Calculated properties

We ran linear response in r2SCAN on the scandium nickel boride ScNi₃B₂ (No. 74) and found that its EPC constant λ calculated with r2SCAN is 0.31.

We ran linear response in r2SCAN on Zr₅Al intermetallic (No. 65) and found that its EPC constant λ calculated with r2SCAN is 1.01.